Computed values

r2SCAN predicts that Al2PAs [R-3m] has a lowest zone-center optical phonon frequency (negative if imaginary) of 84.51 cm⁻¹.
r²SCAN+rVV10 gives amorphous HfAlOx (Hf:Al = 89:11) (remark: a learned potential made the glass) a ρ of 8.89 g cm⁻³.
r²SCAN+rVV10 gives Ag4SbTe4 [C2/m] a nearest-neighbour Ag–Te distance of 2.76 angstrom and a nearest-neighbour Sb–Te distance of 3.06 angstrom.
r2SCAN gives the Mössbauer hyperfine parameters of 119Sn in Ni3Sn2As2 [R-3m] an average isomer shift relative to CaSnO3 or SnO2 of 2.16 mm/s.
r2SCAN gives Sc4SbS2 [Cmcm] a volume of 20.4 Å^3/atom.
r2SCAN predicts that Ag2In2SiS6 [Cc] has a volume of 23.1 Å^3/atom.
r2SCAN gives Ta4NbGe3 [I4/mcm] a 4p orbital population per Ge atom (occupied states) of 2.9 and a germanium 4p band centre (filled states only, Fermi level at zero) of -4.08 eV.
r2SCAN gives Y3Fe2Si4 [C2/m] a main component Vzz of the EFG tensor at Fe of 3.76 ×10²¹ V/m² and a (Vxx − Vyy)/Vzz at the Fe site of 0.34.
r²SCAN with spin–orbit coupling gives NaTa3N5 [Cmcm] (remark: The undoped crystal's own electrons and holes change the coefficient by 10 μV/K or more up to 10²¹ per cm³ at 300 K, up to 10²¹ at 600 K and up to 10²¹ at 900 K, and the second set's often at heavier doping and lower temperature too. Those values hang on the overlap, and on giving electrons and holes the same relaxation time. r2SCAN can close a real gap. HSE06 gives these bands no gap) an intrinsic Seebeck coefficient along the c axis at room temperature of 3 μV K⁻¹, an intrinsic Seebeck coefficient along the c axis at 600 K of 0 μV K⁻¹ and an intrinsic Seebeck coefficient along the c axis at 900 K of -6 μV K⁻¹.
r2SCAN gives Fe5Co6Al [Immm] a shear modulus G of 122 GPa, a modulus of elasticity in tension of 304 GPa, a Poisson's ratio ν of 0.25, a mass density of 7.97 g cm⁻³, an incompressibility K of 201 GPa and a universal anisotropic index of 0.43.
r2SCAN gives Ti4WRh3 [P4/mmm] a perceptual lightness L* of 78, a CIE a* of -1, a b* of 5 and a C* (CIELAB color) of 5.
r2SCAN predicts that orthorhombic VIr has a formation energy from the elements of -0.61 eV per atom.
r2SCAN gives the (102) surface plane of Ca2BiF2 [I4/mmm] a surface energy σ of 0.57 J/m^2.
r2SCAN gives Pd5Al2Ge [Pbam] a partial DOS of Pd 4d states at EF per eV and Pd atom of 0.28, a partial DOS of Al 3p states at EF per eV and Al atom of 0.42, a partial DOS of Ge 4s states at EF per eV and Ge atom of 0.077 and a partial DOS of Ge 4p states at EF per eV and Ge atom of 0.30.
HSE06 with spin–orbit coupling gives conduction-band electrons in Zn2Ti3O8 [C2/m] a Seebeck coefficient at room temperature and a carrier concentration of 1e+18 cm⁻³ of -558 μV K⁻¹, a Seebeck coefficient at room temperature and a carrier concentration of 1e+19 cm⁻³ of -362 μV K⁻¹, a Seebeck coefficient at room temperature and a carrier concentration of 1e+20 cm⁻³ of -178 μV K⁻¹ and a Seebeck coefficient at room temperature and a carrier concentration of 1e+21 cm⁻³ of -60 μV K⁻¹.
r²SCAN shifted to the HSE06 gap predicts that Th(AsO4)F [C2/m] has a refractive index n along [010] at λ = 589 nm of 1.70, a refractive index at 589 nm nearly parallel to a* of 1.73 and a refractive index at 589 nm at 7° to the c axis of 1.74.